DFT results

With DFT (PBEsol), we obtain for Ru4GeSn3 (No. 146) a unit cell volume (hexagonal axes) of 388.9 Å³ and a number of atoms in the cell of 24.

With OFR2, we obtain for Ag2Pd2SnSb (P4mm) a volume of the unit cell of 110.8 Å³ and a number of formula units Z of 1.

With hybrid DFT (HSE06), we obtain for CdCu4Ca (No. 216) a unit cell volume (24 atoms) of 388.0 Å³.

With BLYP, we obtain for GaCdAuTe3 (No. 1) a volume of the conventional unit cell of 216.3 Å³, a number of formula units Z of 1 and a volume per atom of 36.05 Å³.

With rVV10, we obtain for HfZrSe3Te (P3m1) a unit cell volume (6 atoms) of 163.5 Å³.

Calculations on Ga4Co9Nd (No. 140) with DFT (r2SCAN) yield a unit cell volume of 748.2 Å³ and a number of atoms in the cell of 56.

Calculations on V6Ga2C (Immm) with PET-OMat-S (machine-learned potential) yield a unit cell volume (18 atoms) of 233.4 Å³.

With r2SCAN+rVV10, we obtain for La3Sr2BaTe6 (No. 115) a cell volume of 862.3 Å³ and a number of formula units Z of 2.

Calculations on Sn2TeS (No. 123) with CHGNet 0.3.0 (machine-learned potential) yield a unit-cell volume of 114.2 Å³ and a number of atoms in the cell of 4.

Calculations on W2HfN (No. 129) with DFT (r2SCAN) yield a conventional cell volume of 111.1 Å³ and a number of formula units Z of 2.

With PET-OMAD-S (machine-learned potential), we obtain for B2 AlIr a volume of the conventional unit cell of 26.71 Å³, a number of atoms in the cell of 2 and a volume per atom of 13.35 Å³.

With SevenNet-0 (machine-learned potential), we obtain for L12 Pt3Fe (No. 221) (remark: not the ground state) a unit cell volume (4 atoms) of 58.48 Å³ and a volume per atom of 14.62 Å³.

With DFT (PBE), we obtain for NiPdB (No. 31) a unit cell volume of 68.61 Å³ and a number of atoms in the cell of 6.

Calculations on VMoS4 (No. 59) with DFT (LDA) yield a cell volume V (Z = 2) of 195.7 Å³.

Calculations on lanthanum yttriate (No. 31) with MACE-MPA-0 (machine-learned potential) yield a volume of the unit cell (20 atoms) of 292.8 Å³.

Calculations on sodium pyrosulphate (No. 2) with DFT (r2SCAN) yield a cell volume of 279.0 Å³ and a number of formula units Z of 2.

Calculations on Al2GaNiAu2Ti3 (No. 38) with hybrid DFT (HSE06) yield a unit-cell volume of 278.3 Å³ and a number of atoms in the cell of 18.

With r2SCAN+D4, we obtain for hexagonal HgO (P3121) a cell volume V of 98.58 Å³, a number of atoms in the cell of 6 and a volume per atom of 16.43 Å³.

Calculations on VFeCoGa (F-43m) with SevenNet-0 (machine-learned potential) yield a volume of the conventional unit cell of 189.4 Å³, a number of atoms in the cell of 16 and a volume per atom of 11.84 Å³.

With DFT (r2SCAN), we obtain for Sn2Sr (No. 227) a cell volume (Z = 8) of 727.7 Å³.

Calculations on Na2TbYSe4 (P2/m) with r2SCAN+rVV10 yield a cell volume of 201.6 Å³ and a number of formula units Z of 1.

Calculations on CsRuIrAs2 (I-4m2) with DFT (r2SCAN) yield a volume of the unit cell of 243.5 Å³ and a number of atoms in the cell of 10.

Calculations on AuBa2Li6 (No. 63) with r2SCAN+rVV10 yield a conventional cell volume (Z = 4) of 1006 Å³.

With hybrid DFT (HSE06), we obtain for CoNbTiSi2 (No. 12) a volume of the unit cell of 273.2 Å³, a number of formula units Z of 4 and a volume per atom of 13.66 Å³.